Computed values

At the revPBE level, perovskite CdCsF3 shows a calculated lowest direct band-gap energy E_dir of 4.016 eV.
At the HSEsol level, the (010) surface of HfTiO4 (P21/m) (5.8 Å film) shows a calculated lowest direct band-gap energy E_dir of 5.769 eV.
At the PBE+D3 level, zinc-blende AlAs (uniaxial strain ε = -0.8% along [001]) shows a calculated lowest direct band-gap energy E_dir of 1.882 eV. When unstrained AlAs (F-43m) is measured, the smallest direct gap is 3.13 eV.
At the PBE level, monoclinic SnGeSeTe (Cm, no. 8) (remark: doubtful: the gap is so narrow that the bands may be crossed or inverted) shows a calculated lowest direct band-gap energy E_dir of 0.251 eV.